First-principles data

* Na3Ag5Br8 (R-3m): r²SCAN+rVV10 energy above hull 13 meV/atom, cohesive energy 2.88 eV/atom, density 5.33 g/cm³
* ordered LaSe₀.₅S₀.₅ (P4/mmm): r²SCAN+rVV10 mean interband ε2 from 800 to 2500 nm 3.5
* C2/m Al2O3(100) on F-43m CdS(100): r²SCAN+rVV10 work of separation 0.53 J/m², shortest distance across 2.36 Å, interface dipole -0.17 eV
* Tl₄NpO₅ (I4/m): r²SCAN+rVV10 formation energy -1.74 eV per atom
* CuAlGeSe₄ (I4̄): r²SCAN shifted to the HSE06 gap refractive index at long wavelengths 2.76, electronic permittivity 7.61, refractive index at 589 nm 3.31, birefringence at long wavelengths 0.062, birefringence at 589 nm 0.212, onset of direct absorption at 1 per μm 2.12 eV
* SrInGeH (P3m1): DFT (LDA) calculated band gap 0.50 eV
* IrCrO₄ (Cmmm): DFT (r2SCAN) lattice constant a 6.289 Å, lattice constant b 6.324 Å, lattice constant c 3.056 Å, density 8.421 g/cm³, mean distance to the nearest neighbour 1.927 Å, mean distance from Cr to its 6 nearest neighbours 1.937 Å
* VMnAl₂ (P4/mmm), biaxially strained by -3% in the (001) plane: PBEsol+SOC net magnetic moment 0.65 μB per atom
* SrCa₂Zn₆ (P6/mmm): DFT (r2SCAN) nearest neighbours (Zn–Zn) 2.52 Å, nearest neighbours (Ca–Zn) 3.23 Å, nearest neighbours (Sr–Zn) 3.27 Å
* Sc₂In₄O₉ (P3̄c1), indium interstitial (Inᵢ), at the allowed chemical potentials that minimize its formation energy: r²SCAN with HSE06 band edges (remark: further charges may be stable) formation energy with Fermi level at valence band top (charge +3) -5.44 eV
* body-centered cubic Li(111)/orthorhombic RuGa₂(001), fit 2: r²SCAN+rVV10 (remark: this method failed a lab check: work of separation) work of separation 1.98 J/m²
* Cd3ZnSe3Te (Pm): DFT (r2SCAN) lowest optical phonon at the zone centre (negative if imaginary) 34.82 cm⁻¹
* MoAuAl (I4mm): rSCAN density of states within about 0.2 eV of the Fermi level 0.475 states/eV per atom, mean Fermi velocity 4.447 10⁵ m/s
* Na₂BiMoF₈ (P2/m): r²SCAN+U net magnetic moment 0.00 μB per atom
* TiMnIrRu (P4̄3m): PET-OMat-S (machine-learned potential) shear modulus (Hill average) 88.94 GPa, Young's modulus (Hill average) 233.6 GPa, highest zone-centre vibration of the computed cell 322.2 cm⁻¹, energy relative to the F-43m order 13.95 meV/atom, Poisson's ratio (Hill average) 0.313, longitudinal speed of sound in a polycrystal 5.351 km/s
* Ru₅PdGa₆ (Immm): DFT (r2SCAN) elastic constant (C11) 358 GPa, elastic constant (C12) 150 GPa, elastic constant (C13) 143 GPa, elastic constant (C22) 341 GPa, elastic constant (C23) 153 GPa, elastic constant (C33) 352 GPa
* Ba₃AlGe₂ (Pnma), barium vacancy migration, path: the easiest: r²SCAN on a learned potential's paths migration barrier 0.61 eV
* La2YRhO6 (P21/c), Rh on Y's site: r²SCAN with HSE06 band edges (remark: further charges may be stable) transition level above valence band (0/-1) 2.10 eV, transition level below conduction band (0/-1) 1.53 eV, transition level above valence band (-1/-2) 2.26 eV, transition level below conduction band (-1/-2) 1.37 eV
* Mg₂RhP (P6₃/mmc): DFT (r2SCAN) formation energy -0.58 eV per atom
* pyrochlore Tm₂V₂O₇: r²SCAN+U mean spins with what they induce (V) 1 μB
* Tl₃AgPu₂O₉ (P3̄m1): r²SCAN+U net magnetic moment 0.00 μB per atom
* CuZn(110)–Y₂O₃(110) interface: r²SCAN+rVV10 with HSE06 band edges electron barrier 2.18 eV
* titanite (CaTiSiO₅) (C2/c): HSE06+D3 calculated band gap 4.82 eV
* Ti₁₀Ta₅C₁₂ (P31m): DFT (r2SCAN) formation energy -0.91 eV per atom